{"compound": "AgCd(SO4)2", "space_group": "C2/m", "method": "r²SCAN shifted to the HSE06 gap", "calculated blueshift of the absorption onset from the bandgap [eV]": 0.28, "E_onset (direct absorption, α = 10/μm) [eV]": 1.89, "maximum theoretical PV efficiency for a 0.5-micrometer-thick absorber (direct absorption only) [%]": 21.9}
{"compound": "TiMn₂CdO₆", "space_group": "R3", "method": "r²SCAN+U shifted to the HSE06 gap", "calculated blueshift of the absorption onset from the bandgap [eV]": 0.22, "E_onset (direct absorption, α = 10/μm) [eV]": 2.09, "absorption coefficient at 589 nm from direct transitions [per μm]": 13, "maximum theoretical PV efficiency for a 0.5-micrometer-thick absorber (direct absorption only) [%]": 18.5}